Task: estimate the r2SCAN result for rhombohedral Y<sub>4</sub>AgGe<sub>2</sub>Si<sub>3</sub> [R-3m, #166].
Answer: unit-cell volume (hexagonal axes) 1327 Å³, number of atoms in the cell 60 and volume per atom 22.12 Å³

Q: What does SevenNet-0 (machine-learned potential) give for monoclinic Mg<sub>3</sub>Al<sub>2</sub>N<sub>4</sub> [C2/c, #15]?
A: The unit-cell volume is 398.7 Å³, the number of atoms in the cell is 36 and the volume per atom is 11.07 Å³.